ZnNiFe₄O₈ (No. 160) | r2SCAN+U | ∂Eg/∂p: -18.5 meV/GPa | calculated ∂Eg/∂(ln V): 3.40 eV | calculated dE_g^dir/d ln V: 1.70 eV | fractional change in magnetic moment per fractional change in volume: 0.06 | B: 184 GPa
chromium metaphosphate (No. 15) | r2SCAN+U | ∂Eg/∂p: 54.5 meV/GPa | calculated ∂Eg/∂(ln V): -3.95 eV | calculated dE_g^dir/d ln V: -3.93 eV | fractional change in magnetic moment per fractional change in volume: 0.01 | B: 72.4 GPa
MgCrVO4 (Imma) | r2SCAN+U | ∂Eg/∂p: -7.5 meV/GPa | calculated ∂Eg/∂(ln V): 1.37 eV | fractional change in magnetic moment per fractional change in volume: 0.22 | B: 182 GPa
lithium manganese silicate (No. 7) | r2SCAN+U | ∂Eg/∂p: 23.6 meV/GPa | calculated ∂Eg/∂(ln V): -2.08 eV | calculated dE_g^dir/d ln V: -2.06 eV | fractional change in magnetic moment per fractional change in volume: 0.03 | B: 88.0 GPa